## Pb$_{3}$SI$_{3}$Br (P2$_{1}$/m, No. 11)
r2SCAN+rVV10 results
volume of the conventional unit cell: 557.0 Å³
number of atoms in the cell: 16

## Bi$_{2}$Sr$_{5}$OSe (P4/mmm, No. 123)
DFT-HSE06 results
unit-cell volume (9 atoms): 289.3 Å³
volume per atom: 32.15 Å³

## Co$_{4}$Ca$_{3}$Si$_{4}$ (I-43m, No. 217)
DFT-r2SCAN results
conventional cell volume: 355.7 Å³
number of atoms in the cell: 22

## Fe4N (Pm-3m)
rSCAN results
remark: doubtful
unit cell volume (Z = 1): 54.51 Å³
volume per atom: 10.90 Å³